First-principles data

Crystal & Space group & Functional & Result \\
\hline
KLaNbTiO6 & F-43m & LAK & cell volume V 511.3 Å³; number of atoms in the cell 40; volume per atom 12.78 Å³ \\
Ga$_8$Ca$_3$ & Immm & PET-OMat-S (machine-learned potential) & cell volume (22 atoms) 487.6 Å³ \\